DFT results

compound, symmetry, system, method, remark, result, measured
Ir4 Mn3, "I4/mmm, no. 139", -, r2SCAN, -, magnetic moment 1.08 μB/atom, -
IrZnSn, P4/nmm, -, r2SCAN, -, interband imaginary permittivity ε″ at 3 eV 14; interband imaginary permittivity ε″ at 5 eV 11, -
Ge1 Mn1 O4, "Cmmm, no. 65", temperature: 300, Boltzmann equation in the hybrid HSE06, -, HSE06 mean relative line width of the phonon modes at 300 K from the Peierls-Boltzmann equation 0.79 %; off-diagonal share of the lattice thermal conductivity at 300 K in an HSE06 BTE calculation 0.53 %, -
Cl6 Cs1 In2 K3, "C2/m, no. 12", -, r2SCAN+rVV10, -, energy offset between the first and second valence bands 0.01 eV, -
B1 Pt2, "P63/mmc, no. 194", "point defect Pd_Pt, 1 in 16", vdW-DF-cx, doubtful: it includes the strain energy of another functional's geometry, ΔE_sub -0.10 eV, -
Ag2 Cu1 F6 Ga1, "C2/m, no. 12", -, PBEsol, -, formation energy -1.62 eV atom⁻¹, -
AlN (aluminium nitride), -, -2.4% biaxial strain in the (10-10) plane, MEAM (force field), -, strain energy 10.32 meV/atom; mean biaxial stress (tension positive) -6.420 GPa, -
MoCr5, Cmmm, -, r2SCAN, -, electric field gradient Vzz at Mo -3.79 ×10²¹ V/m²; asymmetry parameter of the electric field gradient at Mo 0.21; magnitude of CQ(Mo) 2.02 MHz; highest nuclear quadrupole resonance frequency of molybdenum 0.600 MHz, -
Cu1 Ga1 S1 Se1, "Cc, no. 9", -, r2SCAN shifted to the HSE06 gap, -, calculated energy difference ΔE (absorption onset minus band gap) 0.13 eV; energy at which direct absorption first reaches 10 per micrometre 2.89 eV; α at 589 nm (direct transitions only) 3.7 per μm; theoretical maximum power conversion efficiency of a 0.5 μm thick solar cell from direct absorption 24.8 %, -
K3Np3SnS8, R-3m, -, r2SCAN+rVV10, -, spin polarisation of the current 18 %, -
Ca1 S1 Se1 Y1, "R3m, no. 160", -, SevenNet-0 (machine-learned potential), -, atomic volume 23.6 Å³/atom, -
Mg1 N1 Zr6, "P-1, no. 2", -, r2SCAN, -, mean Bader basin volume V_Bader of Mg 8.2 Å3; mean Bader basin volume V_Bader of Zr 24.5 Å3; mean Bader basin volume V_Bader of N 12.1 Å3, -
YRhO3, Pnma, "(100) surface, ending in 2 O over Y, from the bulk band edges", r2SCAN, -, surface ionisation energy 4.85 eV, -
(C4H4N2)(C2I2), P-1, (1-10) surface, r2SCAN+rVV10, -, surface ionisation energy 5.69 eV, -
SrPd2CuGa4, R-3m, -, r2SCAN, -, number of electrons in occupied 4d states per Pd atom 9.3; DOS-weighted average of E − EF over occupied Pd 4d states -3.71 eV; number of electrons in occupied 3d states per Cu atom 9.7; DOS-weighted average of E − EF over occupied Cu 3d states -3.67 eV; number of electrons in occupied 4s states per Ga atom 1.2; DOS-weighted average of E − EF over occupied Ga 4s states -6.53 eV, -
Nb3AuC2, P63/mmc, -, r2SCAN, -, elastic constant C11 364 GPa; elastic constant C12 126 GPa; elastic constant C13 181 GPa; elastic constant C33 327 GPa; elastic constant C44 84.8 GPa, -
rock-salt strontium monotelluride, "Fm-3m, no. 225", point defect V_Te, DD-RSH-CAM, further charges may be stable, E(+/2+) - E_VBM 1.42 eV; E_CBM - E(+/2+) 1.48 eV; E(0/+) - E_VBM 2.34 eV; E_CBM - E(0/+) 0.57 eV, -
Fe2 Se4 V1, "C2/m, no. 12", -, r2SCAN+rVV10, -, magnetic moment 0.00 μB/atom, -
Y2Pt4Zn3Al, P-4m2, -, r2SCAN, -, interband imaginary permittivity ε″ at 3 eV 8.3; interband imaginary permittivity ε″ at 5 eV 6.0, -
As1 Mn1 Te4, "P2/m, no. 10", -, r2SCAN+rVV10, -, exfoliation energy 21.5 meV/Å^2; E_exfoliation 94 meV/atom; exfoliation energy E_exf referenced to a more stable stacking sequence 23.5 meV/Å^2; Fermi-level DOS of the isolated layer 0.43 per eV per atom; single-layer work function Φ 5.07 eV, -
Cs1 F4 Sc1, "Pmmn, no. 59", -, r2SCAN shifted to the HSE06 gap, -, long-wavelength refractive index 1.49; electronic dielectric constant 2.23; index of refraction at 589 nm 1.50; birefringence Δn at long wavelengths 0.031; Δn(589 nm) 0.033; Abbe's number 85, -
Ni3 Sc2 Y1, "P4/mmm, no. 123", "(110) slab, 4.5 Å film", r2SCAN, -, mean density of states in a window of roughly ±0.2 eV centred on EF 0.736 states/eV per atom, -
TaPd4Cu3, I4/mmm, -, r2SCAN, -, Ta-5d N(EF) per eV per Ta atom 0.89; Pd-4d N(EF) per eV per Pd atom 0.22; Cu-3d N(EF) per eV per Cu atom 0.18, -
C5 Hf1 Ti4, "I4/m, no. 87", "neutral point defect V_C (next to 1 Hf and 5 Ti), 40-atom cell, from the pure elements", TM, doubtful: it includes the strain energy of another functional's geometry, E_form 0.86 eV, -
BiO(IO3), Pca21, Sn on Bi's site, r2SCAN+rVV10 with HSE06 band edges, further charges may be stable, E(-/+) - E_VBM 2.33 eV; E_CBM - E(-/+) 1.21 eV, -
C24H24N6O8S2Zn, "P-1, no. 2", -, r2SCAN+rVV10, -, n-type DOS effective mass 5.3 mₑ; Nc at 300 K 3.1e+20 cm⁻³; energy difference between the first and second conduction bands 0.09 eV; mh 2.6 mₑ; valence band DOS mass 2.6 mₑ; 300 K effective density of valence-band states NV 1e+20 cm⁻³, -
C12H16I3KMnO15, "P1, no. 1", -, HSE06, -, magnitude of the largest Mn magnetic moment within atomic spheres 4.29 μ_B, -
Al2 Ge1 Se1, "P-4m2, no. 115", -, r2SCAN+rVV10, -, atomic volume 23.5 Å³/atom, -
PtS (platinous sulfide), "P42/m, no. 84", -, r2SCAN, -, E_hull 36 meV/atom; cohesive energy of the solid 4.83 eV atom⁻¹; D_calc 10.96 g/cm3; ΔEf with SOC -0.479 eV atom⁻¹, "PtS (P42/mmc): cohesive energy 4.83 eV per atom; PtS (cooperite, P42/mmc): density 10.254 g/cm³ (298 K, X-ray diffraction), formation enthalpy -81.6 kJ/mol, or -0.423 eV/atom"
ZnWN2, P63mc, electrons, r2SCAN + spin-orbit coupling, "The undoped crystal's own electrons and holes change the coefficient by 10 μV/K or more up to 10²⁰ per cm³ at 300 K, up to 10²⁰ at 600 K and up to 10²⁰ at 900 K, and the second set's often at heavier doping and lower temperature too. Those values hang on the overlap, and on giving electrons and holes the same relaxation time. r2SCAN can close a real gap. HSE06 gives these bands a gap of 0.35 eV", highest power factor normalised by the relaxation time at 300 K 16 ×10¹⁰ W/(m K² s); highest power factor normalised by the relaxation time at 600 K 47 ×10¹⁰ W/(m K² s); highest power factor normalised by the relaxation time at 900 K 81 ×10¹⁰ W/(m K² s), -
As1 Ni6 Te2, "I4mm, no. 107", -, r2SCAN, -, interband imaginary permittivity ε″ at 0.5 eV 76; interband imaginary permittivity ε″ at 0.75 eV 63; interband imaginary permittivity ε″ at 1 eV 32; interband imaginary permittivity ε″ at 1.25 eV 30; interband imaginary permittivity ε″ at 1.5 eV 21; interband imaginary permittivity ε″ at 2 eV 13, -
SeBr2 (selenium(II) bromide), "Fd-3m, no. 227", -, r2SCAN+rVV10, -, number of electrons in occupied 4p states per Se atom 3.8; DOS-weighted average of E − EF over occupied Se 4p states -3.03 eV; number of electrons in occupied 4p states per Br atom 5.1; DOS-weighted average of E − EF over occupied Br 4p states -2.48 eV, -